rhombohedral AuSiAs in R3m, rhombohedral by r²SCAN+SOC -> unit cell volume (hexagonal axes) 203.1 Å³, number of formula units Z 3
Sn3Bi2 in R-3m by r²SCAN+rVV10 -> unit cell volume (hexagonal axes, Z = 6) 1066 Å³